DFT results

Task: estimate the r²SCAN+SOC result for hole-type charge carriers in Hg1 O2 Rb2 (space group I4/mmm, no. 139).
Answer: thermopower at 600 K for a doping level of 1e+18 cm⁻³ 803 μV/K, thermopower at 600 K for a doping level of 1e+19 cm⁻³ 605 μV/K, thermopower at 600 K for a doping level of 1e+20 cm⁻³ 409 μV/K and thermopower at 600 K for a doping level of 1e+21 cm⁻³ 225 μV/K

Task: estimate the HSE06+SOC result for electrons in Zn2GeTe4 (space group I-42m).
Answer: thermopower at 600 K for a doping level of 1e+18 cm⁻³ -508 μV/K, thermopower at 600 K for a doping level of 1e+19 cm⁻³ -315 μV/K, thermopower at 600 K for a doping level of 1e+20 cm⁻³ -156 μV/K and thermopower at 600 K for a doping level of 1e+21 cm⁻³ -65 μV/K